| formula | symmetry | theory | remark | result |
|---|---|---|---|---|
| Nb2Zr3Ge3B | P-1, #2 | r²SCAN | - | volume of the unit cell 307.6 Å³; number of atoms in the cell 18; volume per atom 17.09 Å³ |
| PdMn3C | Pm-3m, #221 | MACE-MPA-0 (machine-learned potential) | not the ground state | volume of the unit cell 59.97 Å³; number of formula units Z 1; volume per atom 11.99 Å³ |
| Mg3Zn2CdS3Se3 | Cm | HSE | - | volume of the unit cell (24 atoms) 571.7 Å³; volume per atom 23.82 Å³ |
| Ti2N2O | Cmc2_1, #36 | GGA-PBEsol | - | volume of the unit cell (Z = 4) 325.3 Å³ |
| Sc3Se2S2 | P-1, #2 | GGA-PBEsol | - | volume of the unit cell (Z = 1) 142.9 Å³ |
| ZnMgO2 | P4/mmm, #123 | PET-MAD-S 1.6+D3(BJ) (machine-learned potential) | - | volume of the unit cell 37.57 Å³; number of formula units Z 1; volume per atom 9.394 Å³ |
| Ni2ZrSb | P6_3/mmc, #194 | MS-B86bl | - | volume of the unit cell (Z = 2) 125.8 Å³ |
| NiMnNa4Cl8 | P2/m, #10 | GGA-PBE | - | volume of the unit cell (14 atoms) 315.1 Å³; volume per atom 22.51 Å³ |
| Cu3IrPt2 | P4/mmm, #123 | GGA-PBEsol | - | volume of the unit cell (Z = 1) 78.75 Å³; volume per atom 13.12 Å³ |
| PtNbS2Se2 | Cm, #8 | r²SCAN+D3(BJ) | - | volume of the unit cell 246.7 Å³; number of atoms in the cell 12; volume per atom 20.56 Å³ |
| Fe6MoSb4 | I4/mmm, #139 | r²SCAN | - | volume of the unit cell (44 atoms) 804.8 Å³ |
| rock-salt lead sulfide | - | DFT-LDA | - | volume of the unit cell 199.5 Å³; number of formula units Z 4 |
| ZnK4P2 | R-3m, #166 | PET-OMAD-S (machine-learned potential) | - | volume of the unit cell (hexagonal axes) 696.4 Å³; number of formula units Z 3 |
| Rb3CsTeHI | Imm2, #44 | r²SCAN | - | volume of the unit cell 603.7 Å³; number of atoms in the cell 14; volume per atom 43.12 Å³ |
| GaGd3O | Pnma, #62 | r²SCAN | - | volume of the unit cell (Z = 4) 437.6 Å³; volume per atom 21.88 Å³ |
| K2CuAuCl6 | P21/c | HSEsol | - | volume of the unit cell 525.2 Å³; number of formula units Z 2; volume per atom 26.26 Å³ |
| ordered In0.5Ga0.25Al0.25Sb0.25As0.75 | P1, #1 | r²SCAN | - | volume of the unit cell 215.9 Å³; number of atoms in the cell 8 |
| Pd4Sr2As2SbP | P4mm, #99 | GGA-PBE | - | volume of the unit cell 207.4 Å³; number of formula units Z 1 |
| RbK2NaBr4 | Cmcm | r²SCAN+rVV10 | - | volume of the unit cell 1140 Å³; number of formula units Z 4 |
| Mg2La | P6_3/mmc, #194 | r²SCAN | - | volume of the unit cell 340.7 Å³; number of formula units Z 4 |
| gamma-molybdenum monocarbide | P-6m2, #187 | MS2 | - | volume of the unit cell 20.62 Å³; number of atoms in the cell 2 |
| MoTaSe4 | P-6m2 | vdW-DF-cx | - | volume of the unit cell (Z = 1) 126.4 Å³ |
| SrPb5Te6 | C2/m | r²SCAN | - | volume of the unit cell (24 atoms) 851.2 Å³ |
| Lu6WO12 | R-3 | BEEF-vdW | - | volume of the unit cell (hexagonal axes, Z = 3) 759.9 Å³ |